r²SCAN+rVV10 gives Ge4Te3Se (space group R3m) an upper bound on the polar well depth of 33.8 meV atom⁻¹ and an energy of the nonpolar reference structure relative to the polar phase of 33.8 meV atom⁻¹.